Eu3CmV4O16 (C222)
functional: r²SCAN shifted to the HSE06 gap
refractive index at long wavelengths: 1.99
electronic permittivity: 3.97
refractive index at 589 nm: 2.06
birefringence at long wavelengths: 0.151
birefringence at 589 nm: 0.167
Abbe number: 16

Zr3Si2/Ge (110) Schottky junction
functional: r²SCAN with HSE06 band edges
electron barrier: 0.575 eV
hole barrier: 0.0777 eV

Bi7Cl8O8Pb(001) slab (P4mm)
functional: r²SCAN+rVV10
surface energy: 0.21 J/m²

AgF4Sc (P21/c)
functional: r2SCAN
energy above hull: 25 meV/atom
cohesive energy: 4.94 eV/atom
density: 4.44 g/cm³

Rh3InPbS2 (R-3m)
functional: HSE06+SOC
undoped Seebeck coefficient (300 K): -18 μV/K
undoped Seebeck coefficient (600 K): -20 μV/K
undoped Seebeck coefficient (900 K): -15 μV/K

B6La2Rh9 (P6/mmm)
functional: r2SCAN
permittivity at 633 nm (ε1): 2.5
permittivity at 633 nm (ε2): 18

Ca4GeN4 (P-1)
functional: r2SCAN
formation energy: -0.98 eV per atom

CuS2SrTeY (Cmcm), electron transport
functional: HSE06+SOC
highest power factor over relaxation time (300 K): 4.6 ×10¹⁰ W/(m K² s)
highest power factor over relaxation time (600 K): 12 ×10¹⁰ W/(m K² s)
highest power factor over relaxation time (900 K): 22 ×10¹⁰ W/(m K² s)

In3SeTe2 (C2/m)
functional: r2SCAN
computed least direct gap: 1.14 eV
computed band gap with spin-orbit coupling: 1.01 eV

Al9GaIn2Sb12 (Pm)
functional: r²SCAN+rVV10
volume: 30.0 Å³ per atom

Sn7Te10 (R-3m)
functional: r²SCAN+rVV10
absorption of a small sphere in water (400 to 700 nm): 10 μm²/μm³
absorption of a small sphere in water (700 to 1350 nm): 7.2 μm²/μm³

Au2FeInO6 (C2/c)
functional: r²SCAN+U shifted to the HSE06 gap
computed onset above band gap: 0.23 eV
onset of direct absorption at 10 per μm: 3.40 eV
direct absorption at 589 nm: 0.00 per μm
efficiency of an ideal solar cell 0.5 μm thick by direct absorption: 11.0 %